Calculated properties

Formula	Symmetry	Functional	Smallest vertical gap relative to the band gap Eg, both from DD-r2SCANH [eV]
layered LiCoO2	R-3m, #166	DD-r2SCANH	0.08